CaIrPdSi$_{2}$ (I$\bar{4}$m2, tetragonal)
functional: DFT-r2SCAN
σ$_{abs}$/V for a small spherical nanoparticle in water at λ = 400–700 nm: 25 μm²/μm³
σ$_{abs}$/V for a small spherical nanoparticle in water at λ = 700–1350 nm: 5.4 μm²/μm³